triclinic Pb(SCN)Cl (P1̄), gap: HSE06, wavelength: 589, thickness: 500 | an independent-particle absorption spectrum with spin-orbit coupling (PBE, with HSE06's shift) | theoretical height of the onset of absorption above the band gap with spin-orbit coupling 0.07 eV | spread of the onset of absorption between polarisations with spin-orbit coupling 0.14 eV | absorption coefficient at 589 nm with spin-orbit coupling 0.00 per μm | limiting solar efficiency of a film 500 nm thick with spin-orbit coupling 2.3 % | refractive index at 589 nm with spin-orbit coupling 2.44 | birefringence at 589 nm with spin-orbit coupling 0.748